When Ti3Pb (space group Pm-3n) is calculated with PBEsol (remark: another spin order may be lower), the total spin moment per formula unit is 0.53 μB. We ran r2SCAN+D4 on Eu2W3O12 (space group C2/c) and found that its net magnetic moment is 12.00 μB/formula unit. When orthorhombic Sc₅O₂N₃ (space group Immm, orthorhombic) is calculated with r2SCAN, the total spin moment per formula unit is 0.00 μB. When monoclinic AsSCl (space group P2₁/c, monoclinic) is calculated with rev-vdW-DF2, the total magnetic moment is 0.00 μB/formula unit. When tetragonal Mg₃Ir₂Fe (space group P4/mmm, tetragonal) is calculated with BLYP (remark: not the ground state), the magnetic moment is 2.87 μB/formula unit. When tetragonal Tc₅Ge₃ (space group I4/mcm, tetragonal) is calculated with r2SCAN, the magnetic moment is 0.00 μB/formula unit. When trigonal AlCaSiH (space group P3m1, trigonal) is calculated with r2SCANh, the total magnetic moment is 0.00 μB per formula unit. When monoclinic SnHgRb₂S₄ (space group C2, monoclinic) is calculated with r2SCAN+rVV10, the total magnetic moment is 0.00 μB/formula unit. When tetragonal CoThSi₃ (space group I4mm, tetragonal) is calculated with r2SCAN, the total spin moment is 0.00 μB per formula unit. When La-123 (Cu₃LaBa₂O₇) is calculated with r2SCAN, the total magnetic moment is 0.00 μB per formula unit. When hexagonal K₃Ta₃O₁₂B₂ (space group P6̄2m, hexagonal) is calculated with r2SCAN, the total spin moment per formula unit is 0.00 μB. We ran r2SCAN on cubic AsN (space group P2₁3, cubic) and found that its total spin moment is 0.00 μB/formula unit.